First-principles data

Task: estimate the PET-OMat-S (machine-learned potential) result for TaCr2 (Fd-3m) (+2.25% biaxial strain in the (111) plane, other dimensions held).
Answer: min. optical phonon freq. at Γ (imag. as negative) 137.5 cm⁻¹

Task: estimate the PBEsol result for CaAgAs (I4/mmm).
Answer: min. optical phonon freq. at Γ (imag. as negative) 76.61 cm⁻¹

Task: estimate the r2SCAN result for CaZnGa intermetallic (P63/mmc, hexagonal) (at a pressure of 0.5 GPa).
Answer: min. optical phonon freq. at Γ (imag. as negative) 48.14 cm⁻¹

Q: What does r2SCAN+rVV10 give for TaHfS2Se2 (P-3m1, trigonal)?
A: The min. optical phonon freq. at Γ (imag. as negative) is 23.60 cm⁻¹.

Q: What does MACE-MPA-0 (machine-learned potential) give for In4BiSb3 (indium bismuth antimonide) (P-43m, cubic) (uniaxially strained by +2.4% along [001])?
A: The min. optical phonon freq. at Γ (imag. as negative) is 37.23 cm⁻¹.

Task: estimate the PBEsol result for Hf2MnFeRu4 intermetallic (I4/mmm, tetragonal).
Answer: min. optical phonon freq. at Γ (imag. as negative) 85.49 cm⁻¹

Task: estimate the PBEsol result for SrCa2LaNi intermetallic (P4/mmm, tetragonal) (ε_biax = -2.25% in the (100) plane, all other strains zero).
Answer: min. optical phonon freq. at Γ (imag. as negative) 53.23 cm⁻¹

Q: What does PBEsol give for HgCd4Se2Te3 (R3m, rhombohedral)?
A: The min. optical phonon freq. at Γ (imag. as negative) is 17.93 cm⁻¹, the average κL at 300 K is 1.928 W/mK, the phonon thermal conductivity perpendicular to the c-axis at 300 K is 2.231 W/mK and the mean κ_lat of the monoisotopic crystal at T = 300 K is 1.943 W/mK.

Task: estimate the PBEsol result for Mg2V2Zr intermetallic (I4/mmm, tetragonal) (remark: not the ground state; doubtful).
Answer: min. optical phonon freq. at Γ (imag. as negative) 81.27 cm⁻¹

Task: estimate the LDA result for H4NF (P-43m, cubic) (shear strain of +4.5% between the [110] and [001] directions).
Answer: min. optical phonon freq. at Γ (imag. as negative) 263.2 cm⁻¹

Q: What does SOGGA give for RbMgAuTe2 (rubidium magnesium gold telluride) (Cmme, orthorhombic)?
A: The min. optical phonon freq. at Γ (imag. as negative) is -28.48 cm⁻¹, the ⟨ε∞⟩ is 6.322 and the static refractive index n(0) averaged over directions is 2.514.

Task: estimate the PET-OMat-S (machine-learned potential) result for ZnMgK2STe2 (Cm, monoclinic).
Answer: min. optical phonon freq. at Γ (imag. as negative) 55.44 cm⁻¹